{"compound": "iridium oxide", "space_group": "No. 136", "method": "DFT-r2SCAN", "remark": "metallic, and in good metals electrons carry most of the heat", "electronic thermal conductivity by Wiedemann Franz at 300 K [W/(m K)]": 85, "bulk over shear modulus": 2.75, "longitudinal sound speed [km/s]": 6.16, "transverse sound speed [km/s]": 3.05, "mean sound speed [km/s]": 3.42, "Debye temperature [K]": 464, "minimum lattice thermal conductivity [W/(m K)]": 1.4}
{"compound": "VPt", "space_group": "P4/mmm", "system": "at 300 K", "method": "DFT-r2SCAN", "remark": "metallic, and in good metals electrons carry most of the heat; the lattice part leaves out scattering by electrons, so may be too high", "electronic thermal conductivity by Wiedemann Franz at 300 K [W/(m K)]": 56, "lattice thermal conductivity [W/(m K)]": 20, "isotopically pure lattice thermal conductivity [W/(m K)]": 20, "lattice thermal conductivity in 100 nm grains [W/(m K)]": 13, "lattice thermal diffusivity [mm²/s]": 7.2, "isochoric heat capacity [MJ/(m³ K)]": 2.74, "heat capacity weighted anharmonic linewidth percent of frequency": 0.84}
{"compound": "NiPdAs (nickel palladium arsenide)", "space_group": "No. 189", "method": "DFT-r2SCAN", "remark": "metallic, and in good metals electrons carry most of the heat", "electronic thermal conductivity by Wiedemann Franz at 300 K [W/(m K)]": 19, "bulk over shear modulus": 6.29, "longitudinal sound speed [km/s]": 4.56, "transverse sound speed [km/s]": 1.65, "mean sound speed [km/s]": 1.88, "Debye temperature [K]": 233, "minimum lattice thermal conductivity [W/(m K)]": 0.76}
{"compound": "NiAu3 intermetallic", "space_group": "No. 123", "method": "DFT-r2SCAN", "remark": "metallic, and in good metals electrons carry most of the heat", "electronic thermal conductivity by Wiedemann Franz at 300 K [W/(m K)]": 210, "bulk over shear modulus": 4.92, "longitudinal sound speed [km/s]": 3.46, "transverse sound speed [km/s]": 1.39, "mean sound speed [km/s]": 1.57, "Debye temperature [K]": 187, "minimum lattice thermal conductivity [W/(m K)]": 0.55}
{"compound": "Y2ScAg3 intermetallic", "space_group": "No. 123", "method": "DFT-r2SCAN", "remark": "metallic, and in good metals electrons carry most of the heat", "electronic thermal conductivity by Wiedemann Franz at 300 K [W/(m K)]": 35, "bulk over shear modulus": 2.53, "longitudinal sound speed [km/s]": 4.19, "transverse sound speed [km/s]": 2.13, "mean sound speed [km/s]": 2.39, "Debye temperature [K]": 252, "minimum lattice thermal conductivity [W/(m K)]": 0.59}
{"compound": "Zr3Cu4Ge2 (zirconium copper germanide)", "space_group": "No. 189", "method": "DFT-r2SCAN", "remark": "metallic, and in good metals electrons carry most of the heat", "electronic thermal conductivity by Wiedemann Franz at 300 K [W/(m K)]": 9.5, "bulk over shear modulus": 1.84, "longitudinal sound speed [km/s]": 5.65, "transverse sound speed [km/s]": 3.17, "mean sound speed [km/s]": 3.53, "Debye temperature [K]": 418, "minimum lattice thermal conductivity [W/(m K)]": 1.1}